First-principles data

compound  symmetry  system  method  remark  result
Ir2B  P63/mmc  -  r2SCAN  -  mean Bader effective charge Q_B of Ir -0.20 e; mean Bader effective charge Q_B of B 0.40 e
La6CP2S3  C2/m  -  r²SCAN+rVV10  -  product of resistivity and electron mean free path along the least favourable axis 28.6 ×10⁻¹⁶ Ω m²
CdSO4  Cmcm  -  r2SCAN  -  44 component of the elastic stiffness tensor in Voigt notation 26.9 GPa; 55 component of the elastic stiffness tensor in Voigt notation 45.9 GPa; 66 component of the elastic stiffness tensor in Voigt notation 20.6 GPa
La8As3NTe4  R-3m  -  r²SCAN+rVV10  -  La–N nearest-neighbor distance 2.79 Å; La–As nearest-neighbor distance 3.00 Å; La–Te nearest-neighbor distance 3.22 Å
Ba3SrSb2O9  P-1  holes  HSE06 with spin–orbit coupling  The holes are so heavy that they may hop rather than move in bands, which the calculation assumes  Seebeck coefficient S at T = 600 K and doping concentration 1e+18 cm⁻³ 783 μV K⁻¹; Seebeck coefficient S at T = 600 K and doping concentration 1e+19 cm⁻³ 585 μV K⁻¹; Seebeck coefficient S at T = 600 K and doping concentration 1e+20 cm⁻³ 387 μV K⁻¹; Seebeck coefficient S at T = 600 K and doping concentration 1e+21 cm⁻³ 190 μV K⁻¹
Ba3CeRe2N8  P-3m1  -  r2SCAN  -  valence-band separation E_v1 − E_v2 0.22 eV
Hf3Rh2C2  I4/mmm  -  r2SCAN  -  11 component of the elastic stiffness tensor in Voigt notation 391 GPa; 12 component of the elastic stiffness tensor in Voigt notation 163 GPa; 13 component of the elastic stiffness tensor in Voigt notation 106 GPa; 33 component of the elastic stiffness tensor in Voigt notation 449 GPa; 44 component of the elastic stiffness tensor in Voigt notation 86.5 GPa; 66 component of the elastic stiffness tensor in Voigt notation 163 GPa
AlSiAsSe  P3m1  at 600 K  r²SCAN+rVV10  -  κ_ph ∥ a 19 W/(m·K); κ_L along b 19 W/(m·K); phonon thermal conductivity parallel to c 1.1 W/(m·K)